## Zn3STe2 (space group P3m1)
GGA-PBEsol results
cell volume V (Z = 1): 149.8 Å³
volume per atom: 24.96 Å³

## CaLaGe (space group P63/mmc)
r2SCAN+rVV10 results
unit cell volume (Z = 2): 163.3 Å³

## Sn2TeSe (space group P4/mmm)
SevenNet-l3i5 (machine-learned potential) results
volume of the conventional unit cell: 121.2 Å³
number of formula units Z: 1
volume per atom: 30.31 Å³

## In3SbSe2 (space group I4/mmm)
r2SCAN-L results
unit cell volume: 317.7 Å³
number of formula units Z: 2

## AcAs (space group P63/mmc)
r²SCAN results
cell volume (4 atoms): 136.4 Å³

## ZrCuInBi (space group P4/nmm)
GGA-PBE results
cell volume: 170.8 Å³
number of atoms in the cell: 8
volume per atom: 21.34 Å³

## MnO (space group I4cm)
r2SCAN+U results
unit cell volume (16 atoms): 238.4 Å³

## LaGaO3 (space group Pm-3m)
HSE06+D3 results
unit cell volume (5 atoms): 57.50 Å³

## LuPb2AsO6 (space group P4/mmm)
GGA-PBEsol results
conventional cell volume (10 atoms): 133.7 Å³

## TiNb2O5 (space group R-3)
r2SCAN+U results
unit-cell volume (hexagonal axes, 240 atoms): 3000 Å³
volume per atom: 12.50 Å³

## La2Ir3Si (space group R-3m)
r²SCAN results
unit cell volume (hexagonal axes): 336.6 Å³
number of formula units Z: 3

## Nb3Te2 (space group I4/mmm)
r2SCAN+rVV10 results
cell volume: 225.5 Å³
number of atoms in the cell: 10
volume per atom: 22.55 Å³

## wurtzite CdSe (space group P63mc)
LDA results
volume of the conventional unit cell (4 atoms): 111.0 Å³

## Cs2NaBiBr6 (space group Fm-3m)
r2SCAN+rVV10 results
cell volume (40 atoms): 1456 Å³

## HfSn2GeO8 (space group Pmmm)
AM05 results
conventional cell volume: 139.7 Å³
number of formula units Z: 1
volume per atom: 11.64 Å³

## NaNbSb (space group P4/nmm)
r2SCAN+rVV10 results
conventional cell volume (6 atoms): 140.6 Å³